Task: estimate the r2SCAN and PBEsol result for GdS$_2$ [No. 14].
Answer: highest polar longitudinal frequency 302 cm-1